HSE06 run on K₂MgH₄ in I4/mmm, #139 finished: unit cell volume (14 atoms) = 218.8 Å³
r2SCAN run on CsAuCl₄ in C2/c, #15 finished: volume of the unit cell (24 atoms) = 780.2 Å³, volume per atom = 32.51 Å³
revPBE run on HfWO₅ in I4mm, #107 finished: unit-cell volume = 278.3 Å³, number of atoms in the cell = 14
r2SCAN run on Pt₃Cr(SO₄)₄ in P1̄, #2 finished: unit cell volume = 348.2 Å³, number of atoms in the cell = 24
r2SCAN run on SnPb₂Si₃Ge₆ in P31m, #157 finished: unit-cell volume (12 atoms) = 309.3 Å³
PBEsol run on Y₂Lu₅GaN₈ in P4/mmm, #123 finished: unit-cell volume = 208.4 Å³, number of atoms in the cell = 16
PBEsol run on Cs₃SnBi₃ in P1, #1 (remark: doubtful: it relaxed to a cell whose proportions differ from the given one's by over 8%) finished: cell volume V (Z = 1) = 323.7 Å³, volume per atom = 46.24 Å³
r2SCAN run on Ca₄AuZn₃ in P4/mmm, #123 finished: cell volume V (Z = 1) = 193.0 Å³
SCAN run on wurtzite CdS in P6₃mc, #186 finished: cell volume V (Z = 2) = 100.8 Å³
vdW-DF-cx run on ScVF₆ in Fm3̄m, #225 finished: unit-cell volume = 491.0 Å³, number of atoms in the cell = 32
r2SCAN run on La2AuAl3 in P63/mmc finished: conventional cell volume (Z = 2) = 262.8 Å³
rVV10 run on Bi₄TeSe₅ in Cm, #8 finished: unit cell volume = 620.8 Å³, number of formula units Z = 2
r2SCAN+rVV10 run on MnCr2GeTe6 in R3 finished: cell volume V (hexagonal axes) = 787.8 Å³, number of atoms in the cell = 30
SCAN+rVV10 run on NaLiTe in P4₂/mmc, #131 finished: cell volume V = 166.4 Å³, number of atoms in the cell = 6
r2SCAN+rVV10 run on Cs2ZnPdF6 in I4/mmm finished: unit cell volume = 335.4 Å³, number of formula units Z = 2
PBEsol run on TaSi₂ in I4/mmm, #139 finished: cell volume V = 86.30 Å³, number of formula units Z = 2
HSE06 run on tetragonal BaCN₂ finished: unit cell volume (16 atoms) = 261.8 Å³, volume per atom = 16.36 Å³
PBEsol run on GeSi₁₃ in Cm, #8 finished: unit cell volume = 566.5 Å³, number of formula units Z = 2, volume per atom = 20.23 Å³
PET-OMat-S (machine-learned potential) run on SnGe₆SeS₄Te₂ in Imm2, #44 finished: cell volume = 691.3 Å³, number of formula units Z = 2
PBEsol run on Fe7Si2O12 in C2/c finished: cell volume V = 841.7 Å³, number of formula units Z = 4, volume per atom = 10.02 Å³
PBEsol run on La₄PdPt₃P₂As₂O₄ in Fmm2, #42 finished: unit cell volume (64 atoms) = 1137 Å³, volume per atom = 17.77 Å³
r2SCAN run on Cs₂AuCuTeSe in P1, #1 finished: unit cell volume (6 atoms) = 247.1 Å³, volume per atom = 41.18 Å³
r2SCAN+rVV10 run on Th₅SiSb₃ in P6₃/mcm, #193 finished: cell volume (Z = 2) = 505.8 Å³
r2SCAN+rVV10 run on TlBSe₃ in Cc, #9 finished: volume of the conventional unit cell = 480.6 Å³, number of formula units Z = 4
OFR2 run on Sc3PdGaSn in I4/mmm finished: cell volume V = 468.0 Å³, number of atoms in the cell = 24, volume per atom = 19.50 Å³
PET-OMat-S (machine-learned potential) run on TaMoNiAl in F-43m finished: unit cell volume (Z = 4) = 238.5 Å³
r2SCAN+rVV10 run on Ca₃Ir₂Sn₂ in Pbcm, #57 finished: unit-cell volume = 665.8 Å³, number of atoms in the cell = 28
r2SCAN+rVV10 run on C₅H₁₀ErNO₈ in P2₁, #4 finished: volume of the conventional unit cell = 438.5 Å³, number of formula units Z = 2, volume per atom = 8.770 Å³
PBEsol run on NaPN₂ in Fd3̄m, #227 finished: conventional cell volume (Z = 8) = 404.0 Å³, volume per atom = 12.63 Å³
PBEsol run on Ba₂CaSiO in C2/m, #12 finished: cell volume V (20 atoms) = 532.8 Å³, volume per atom = 26.64 Å³
PBEsol run on SrCaW₂O₈ in I4̄, #82 finished: cell volume = 328.2 Å³, number of atoms in the cell = 24, volume per atom = 13.68 Å³
r2SCANh run on AgCuS in Cmcm finished: unit cell volume (Z = 4) = 221.5 Å³, volume per atom = 18.46 Å³